When BaK2O2 [P-3m1, no. 164] is calculated with r²SCAN, the unit-cell volume (Z = 1) is 106.2 Å³.

We ran GGA-PBEsol on CdHg2Zn2Se5 [R3m] and found that its unit-cell volume (hexagonal axes, 30 atoms) is 780.6 Å³.

We ran r²SCAN on SiSn2Sr6 [P-62m, no. 189] and found that its unit-cell volume is 331.0 Å³ and its number of atoms in the cell is 9.

When LiNaSe [R-3m, no. 166] is calculated with MACE-MPA-0 (machine-learned potential), the unit-cell volume (hexagonal axes, Z = 6) is 381.2 Å³ and the volume per atom is 21.18 Å³.